HfNb2Si2C5 (R3m) | PBEsol+DMFT | largest long-lived d-shell local moment in the paramagnetic state 0.104 Bohr magnetons | instantaneous d-shell moment (maximum over sites) 1.619 Bohr magnetons | m*/m_band 1.050
BaSiN2 (Cmce), C dopant on a N site, 8e position (0.25, 0.4, 0.25), grown under conditions most conducive to this defect | r2SCAN with HSE06 band edges | charge-state +1 formation energy (EF at the VB maximum) 1.07 eV | charge-state 0 formation energy (EF at the VB maximum) 1.68 eV | charge-state -1 formation energy (EF at the VB maximum) 3.23 eV
AgInSnTe4 (I-4) | r2SCAN+rVV10 | electron band mass 0.38 m₀
cubic zirconium oxysulfide | the study of doping limits (r2SCAN, against HSE06's band edges) | EC − EF at the n-type doping limit -0.21 eV | p-type pinning level E_pin − E_VBM 0.52 eV
KBaTaO4 (I4mm) | r2SCAN | average volume per atom 15.6 Å³ per atom
half-Heusler ThNiSn, calculated at 300 K | r2SCAN | median free path of the heat carriers 29 nm | median group velocity of heat-carrying phonons 2.5 km s⁻¹ | median lifetime of heat-carrying phonons 12 ps
CsCl-type ScPt | rev-vdW-DF2 | cell parameter a 3.279 Å [measured: a = 3.27 Å (CsCl type)]
Cd2Zn3Se3Te2 (R3m), +0.5% (11-20) biaxial strain | PET-OMat-S (machine-learned potential) | lowest q = 0 optical phonon frequency ν_opt (minus sign if imaginary) 12.55 cm-1
Sc3TiP4 (Cmmm) | r2SCAN | average volume per atom 17.8 Å³ per atom
Hf2MoIn (Cmmm) | HSE06 | average volume per atom 20.1 Å³ per atom
MgS/Ge heterojunction, (110) orientation, at the in-plane lattice constant of Ge | HSE06 + spin-orbit coupling | hole barrier from the first layer into the second layer -3.315 eV | calculated energy gap of the first layer 4.534 eV | calculated energy gap of the second layer 0.716 eV
Ca3HfV12O32 (C2/m) | HSE06 | mass density 3.72 g/cm^3 | signed distance to the hull of all other phases (positive above) 38 meV/atom
Bi2Fe2Ga2O9 (Pbam) | r2SCAN+U | calculated lowest direct bandgap 2.18 eV
K3Li2Ba3Al4O2(BO3)6F (P-62c) | r2SCAN | average volume per atom 14.0 Å³ per atom
CsRbCl2F8 (I-4) | r2SCAN shifted to the HSE06 gap | no(589 nm) 1.80 | index of refraction along c at a wavelength of 589 nm 1.40
VSn2 (Fddd) | r2SCAN | mass density 7.71 g/cm^3